Calculated properties

Task: estimate the r²SCAN result for CaY5Rh6 [Immm].
Answer: real part of the dielectric constant at a wavelength of 633 nm -5.2 and imaginary dielectric function ε_2(633 nm) 9.0

Q: What does r²SCAN give for orthorhombic Ca1 Li2 Si1 [Pmmn]?
A: The real part of the dielectric constant at a wavelength of 633 nm is 10 and the imaginary dielectric function ε_2(633 nm) is 20.

Task: estimate the r²SCAN result for Ca4RhSn8 [Pmm2].
Answer: real part of the dielectric constant at a wavelength of 633 nm -13 and imaginary dielectric function ε_2(633 nm) 14

Q: What does r²SCAN give for tetragonal Co1 Fe1 Si2 Sr1 [I-4m2]?
A: The real part of the dielectric constant at a wavelength of 633 nm is 2.8 and the imaginary dielectric function ε_2(633 nm) is 11.

Q: What does r²SCAN give for tetragonal Ca1 P2 Rh2 [I4/mmm]?
A: The real part of the dielectric constant at a wavelength of 633 nm is -0.51 and the imaginary dielectric function ε_2(633 nm) is 18.

Q: What does r²SCAN give for tetragonal Pd1 Pt2 Ti1 [P4/mmm]?
A: The real part of the dielectric constant at a wavelength of 633 nm is 12 and the imaginary dielectric function ε_2(633 nm) is 46.

Task: estimate the r²SCAN result for Zr2Cu2Zn15 [R-3m].
Answer: real part of the dielectric constant at a wavelength of 633 nm 0.43 and imaginary dielectric function ε_2(633 nm) 20

Q: What does r²SCAN give for orthorhombic B2 Fe1 Nb2 [Cmmm]?
A: The real part of the dielectric constant at a wavelength of 633 nm is 6.8 and the imaginary dielectric function ε_2(633 nm) is 22.

Q: What does r2SCAN+rVV10 give for rhombohedral Ca1 La1 S1 Se1 [R3m]?
A: The real part of the dielectric constant at a wavelength of 633 nm is 2.3 and the imaginary dielectric function ε_2(633 nm) is 2.2.

Q: What does r²SCAN give for orthorhombic Al1 Ca1 Pd2 [Pmmn]?
A: The real part of the dielectric constant at a wavelength of 633 nm is -9.2 and the imaginary dielectric function ε_2(633 nm) is 9.6.

Task: estimate the r²SCAN result for HfFeAl [Imma].
Answer: real part of the dielectric constant at a wavelength of 633 nm -0.88 and imaginary dielectric function ε_2(633 nm) 20

Task: estimate the r²SCAN result for tetragonal Mn1 Mo1 Ti2 [P4/mmm].
Answer: real part of the dielectric constant at a wavelength of 633 nm -3.4 and imaginary dielectric function ε_2(633 nm) 25

Task: estimate the r²SCAN result for tetragonal Ca2 Cu2 Sr1 [P4/mbm].
Answer: real part of the dielectric constant at a wavelength of 633 nm -9.3 and imaginary dielectric function ε_2(633 nm) 9.7

Q: What does r²SCAN give for tetragonal Ba1 Ge2 La1 Ru2 [P4mm]?
A: The real part of the dielectric constant at a wavelength of 633 nm is 6.3 and the imaginary dielectric function ε_2(633 nm) is 15.

Task: estimate the r²SCAN result for YSc5Al6 [Immm].
Answer: real part of the dielectric constant at a wavelength of 633 nm -0.68 and imaginary dielectric function ε_2(633 nm) 31

Task: estimate the r²SCAN result for tetragonal Sc2 Zn1 Zr2 [I4/mmm].
Answer: real part of the dielectric constant at a wavelength of 633 nm -6.3 and imaginary dielectric function ε_2(633 nm) 14

Task: estimate the r²SCAN result for orthorhombic N1 Ti2 Zn1 [Cmcm].
Answer: real part of the dielectric constant at a wavelength of 633 nm 2.5 and imaginary dielectric function ε_2(633 nm) 20

Q: What does r²SCAN give for Heusler MgNi2In [Fm-3m]?
A: The real part of the dielectric constant at a wavelength of 633 nm is -4.5 and the imaginary dielectric function ε_2(633 nm) is 9.5.

Task: estimate the r²SCAN result for orthorhombic Ag1 B3 Ir4 [Pmmm].
Answer: real part of the dielectric constant at a wavelength of 633 nm 3.6 and imaginary dielectric function ε_2(633 nm) 14

Q: What does r²SCAN give for orthorhombic Hf3 In1 Ti1 [Cmcm]?
A: The real part of the dielectric constant at a wavelength of 633 nm is -3.0 and the imaginary dielectric function ε_2(633 nm) is 22.

Task: estimate the r²SCAN result for LaPt2Cu3 [Cmmm].
Answer: real part of the dielectric constant at a wavelength of 633 nm -4.2 and imaginary dielectric function ε_2(633 nm) 26

Task: estimate the r²SCAN result for Mg2CuAg5 [Pbam].
Answer: real part of the dielectric constant at a wavelength of 633 nm -15 and imaginary dielectric function ε_2(633 nm) 1.7

Task: estimate the r²SCAN result for cubic Al1 Mn1 Rh1 Ru1 [F-43m].
Answer: real part of the dielectric constant at a wavelength of 633 nm 0.80 and imaginary dielectric function ε_2(633 nm) 24

Q: What does r2SCAN+rVV10 give for Cs2Gd2Bi2S [I4/mmm]?
A: The real part of the dielectric constant at a wavelength of 633 nm is 8.4 and the imaginary dielectric function ε_2(633 nm) is 5.2.